HSE06 run on Te₃₃.₃₃O₆₆.₆₇ glass, fluorine at the oxygen position (FO) (remark: this method missed its lab check; a learned potential made the glass) finished: σ of the vertical level E − E_V over sites, q = 0 → +1 = 0.40 eV, σ of the vertical level E − E_V over sites, q = 0 → -1 = 0.38 eV
HSE06 run on amorphous HfO2, Si on Hf's site (remark: this method missed its lab check; a learned potential made the glass; only 2 of 6 sites gave a value) finished: σ of the vertical level E − E_V over sites, q = -1 → 0 = 0.56 eV
HSE06 run on amorphous Al2O3, interstitial Mg (remark: this method missed its lab check; a learned potential made the glass) finished: σ of the vertical level E − E_V over sites, q = +1 → +2 = 0.33 eV, σ of the vertical level E − E_V over sites, q = 0 → +1 = 0.95 eV
HSE06 run on Si₄₀N₄₀O₂₀ glass, lead at the silicon position (PbSi) (remark: this method missed its lab check in oxides; a learned potential made the glass; only 2 of 6 sites gave a value) finished: σ of the vertical level E − E_V over sites, q = +1 → 0 = 1.32 eV
HSE06 run on Y₄₀O₆₀ glass, hafnium at the yttrium position (HfY) (remark: this method missed its lab check; a learned potential made the glass; only 3 of 6 sites gave a value) finished: σ of the vertical level E − E_V over sites, q = 0 → +1 = 0.34 eV